Compound, Theory, Remark, Result
YInO₃/PbTiO₃ heterojunction grown on PbTiO₃(001), a dielectric-dependent hybrid with spin–orbit coupling, this method failed a lab check: barrier for electrons, barrier height for electrons going from the first layer to the second layer -1.491 eV
Al0.125Ga0.875As0.375Sb0.625/GaAs0.5625Sb0.4375 on InP(110), HSE06 with spin–orbit coupling, -, barrier height for electrons going from the first layer to the second layer -0.297 eV; barrier height for holes going from the first layer to the second layer 0.102 eV; theoretical band gap Eg of the first layer 0.848 eV; theoretical band gap Eg of the second layer 0.653 eV